When YPtZn (Cmcm) is calculated with DFT (r2SCAN), the convex hull distance ΔE_hull is 25 meV/atom, the cohesive energy is 4.77 eV per atom, the electronic density of states at the Fermi level N(E_F) is 0.46 per eV per atom, the unrenormalized Sommerfeld coefficient γ_0 is 3.27 mJ/(mol K²), the volumetric mass density is 9.98 g/cm^3 and the ΔE_f with SOC is -0.999 eV per atom.